{"formula": "ZnMn2O4", "sg": "I41/amd", "xc": "PBEsol", "unit cell volume (28 atoms) [Å³]": 296.0}
{"formula": "CsYTi2O6", "sg": "P4/mmm", "xc": "SevenNet-0 (machine-learned potential)", "unit cell volume [Å³]": 124.8, "number of atoms in the cell": 10}
{"formula": "PdNiGe2", "sg": "P21/c", "xc": "PBE", "unit cell volume (Z = 4) [Å³]": 244.2}
{"formula": "HfCuSn", "sg": "P4/nmm", "xc": "r2SCAN", "unit cell volume (Z = 2) [Å³]": 111.6}
{"formula": "Mg2IrP", "sg": "P63/mmc", "xc": "PBE", "unit cell volume (8 atoms) [Å³]": 132.6}
{"formula": "SiI", "sg": "P63/mmc", "xc": "vdW-DF3-opt2", "unit cell volume (8 atoms) [Å³]": 259.1}
{"formula": "Ag2HgPbSe4", "sg": "Pmn21", "xc": "SevenNet-0 (machine-learned potential)", "unit cell volume (16 atoms) [Å³]": 482.3}
{"formula": "berndtite (SnS2)", "sg": "P-3m1", "xc": "vdW-DF-cx", "unit cell volume [Å³]": 68.11, "number of formula units Z": 1}